{"compound": "InAs0.4375P0.5625/InAs on a (001) GaSb substrate", "method": "HSE06 + spin-orbit coupling", "conduction band step from the first layer to the second layer [eV]": -0.260, "valence band step from the second layer to the first layer [eV]": -0.122, "calculated E_g(first layer) [eV]": 0.645, "calculated E_g(second layer) [eV]": 0.263}
{"compound": "Rb2KPaS4", "space_group": "P2/m, no. 10", "method": "r²SCAN+rVV10", "b-axis electron effective mass [m_0]": 2.9, "conduction-band effective mass along the [101] axis [m_0]": 42}
{"compound": "La2MgBi4", "space_group": "P-4m2, no. 115", "method": "r²SCAN+rVV10", "average Bader volume per La atom [Å^3]": 25.1, "average Bader volume per Mg atom [Å^3]": 8.8, "average Bader volume per Bi atom [Å^3]": 42.3}
{"compound": "Pt3Cu2Ga", "space_group": "Cmmm, no. 65", "method": "r2SCAN", "optical absorption per unit volume of a small spherical particle in water between 400 and 700 nm [μm²/μm³]": 17, "optical absorption per unit volume of a small spherical particle in water between 700 and 1350 nm [μm²/μm³]": 5.4}
{"compound": "CuAl5Te8", "space_group": "C2, no. 5", "method": "r²SCAN+rVV10 and r²SCAN", "stiffness matrix element C46 [GPa]": 0.0}
{"compound": "Mg4VRh5", "space_group": "P4/mmm, no. 123", "method": "r2SCAN", "colour parameter L*": 79, "CIELAB a*": -1, "CIELAB b*": 2, "metric chroma C*_ab": 2}
{"compound": "Ni3Ge/InP(001) stack", "method": "r2SCAN", "interfacial energy σ [J/m^2]": 0.68}
{"compound": "Cs2SCl4Br2", "space_group": "I4/mmm, no. 139", "method": "DD-RSH-CAM", "calculated minimum direct energy gap [eV]": 4.123}